Tb3Cu4Si4 [Immm] was studied in r2SCAN meta-GGA, where its highest phonon energy equals 50 meV.
Within r2SCAN meta-GGA, rock-salt yttrium monosulphide [No. 225] is found to have a highest phonon energy of 37 meV.